compound  space group  functional  result
orthorhombic Lu3GeS2  Immm  r²SCAN  net magnetic moment 0.00 μB/formula unit
rhombohedral manganese(I) chloride  R-3m  PBE0  total magnetic moment per formula unit 0.00 μB
orthorhombic Ce2SnS5  Pbam  GGA-PBE  magnetic moment 1.48 μB per formula unit
Cr2O5  I213  r²SCAN+U  net moment 2.00 μB/formula unit